Computed values

Pd6Cu2Zn [Fmmm, #69] by HSE12s -> unit cell volume (Z = 4) 509.6 Å³
TiV2O7 [Pa-3, #205] by r²SCAN+U -> volume of the conventional unit cell (Z = 4) 630.8 Å³
NbWSSe3 [Pmn2_1, #31] by r²SCAN+D3(BJ) -> volume of the unit cell 247.5 Å³, number of formula units Z 2
Sr6CGeO2 [Imm2, #44] by MACE-MPA-0 (machine-learned potential) -> unit cell volume 497.9 Å³, number of formula units Z 2
HfSeS [R3m] by HSE06+D3 -> volume of the conventional unit cell (hexagonal axes, 9 atoms) 207.6 Å³
K2TaNbO6 [Fm-3m, #225] by DFT (PBE) -> volume of the conventional unit cell 522.5 Å³, number of atoms in the cell 40
GeSnO2 [P4mm, #99] by DFT-LDA -> unit cell volume 60.58 Å³, number of formula units Z 1, volume per atom 15.14 Å³
ZrIrH [Cmcm] by r2SCAN meta-GGA -> cell volume (Z = 4) 157.4 Å³